Co3In2B2 (space group Cmmm)
functional: hybrid DFT (HSE06)
formation energy from the elements: 0.0 eV/atom

MgNpS₃ (space group P2₁/m)
functional: r²SCAN shifted to the HSE06 gap
refractive index in the long-wavelength limit: 2.95
optical permittivity ε_opt: 8.69
optical constant n at 589 nm: 2.83
Δn (long-wavelength limit): 0.423
birefringence (λ = 589 nm): 0.495
direct-transition absorption onset at α = 1 × 10⁴ cm⁻¹: 1.24 eV

Cu₁₂ZnGa₃ (space group P4/mmm)
functional: DFT (r2SCAN)
nearest-neighbour Cu–Cu distance: 2.56 Å
closest Cu–Zn contact distance: 2.56 Å
closest Cu–Ga contact distance: 2.57 Å

Ti₄AuZn (space group P4/mmm)
functional: DFT (r2SCAN)
bulk modulus K: 134 GPa

NbRh2Al (space group Fm-3m)
functional: DFT (r2SCAN)
density ρ: 9.066 g/cm3
mean nearest-neighbour (NN) spacing: 2.686 Å
unit cell dimension a: 6.203 Å
mean Rh-site bond distance (CN = 8): 2.686 Å

HfO₂–Zr₃Ru interface
functional: r²SCAN with HSE06 band edges
remark: a learned potential made the glass; doubtful
Φ_Bp: 4.42 eV

ZrPt (space group Pmma), lattice parameters set to TiPt values
functional: DFT-PBEsol
frequency of the lowest Γ-point optical mode (negative values denote imaginary frequencies): 74.33 cm-1

C20H17NO (space group P-1)
functional: r²SCAN+rVV10 shifted to the HSE06 gap
refractive index in the long-wavelength limit: 1.82
optical permittivity ε_opt: 3.32
optical constant n at 589 nm: 1.88
Δn (long-wavelength limit): 0.304
birefringence (λ = 589 nm): 0.346
Abbe number: 18

SrLa₂Mg₃ (space group P4/mmm)
functional: DFT (r2SCAN)
g(E_F): 0.84 per eV per atom

AgInSnSe₄ (space group I4̄)
functional: SCAN+rVV10
formation energy from the elements: -0.4 eV/atom

film of ZrSi₂ on Cd₂SeTe(110)
functional: r²SCAN with HSE06 band edges
remark: this method failed a lab check: a barrier's change between two contacts on one III–V crystal; this method failed a lab check: a barrier's change between two nitrides or other such compounds on Si or Ge
Φ_Bn: -0.09 eV
Φ_Bp: 1.18 eV

α-osmium tetraphosphide, 300 K
functional: DFT (r2SCAN)
intragranular κ_lat along the a axis (grain size 100 nm): 8.0 W/m·K
κ_L along b in a single 100 nm grain: 8.6 W/m·K
lattice thermal conductivity along the c axis within a single 100 nm grain: 9.9 W/m·K